Computed values

When B2 FeCo (Pm-3m) is calculated with r²SCAN, the hyperbolic bandwidth is 0.00 eV, the chroma is 2, the CIE 1976 lightness (L*) is 76, the color coordinate a* is 2, the b* value is 1 and the minimum principal-axis plasma energy ħω_p,min is 7.13 eV.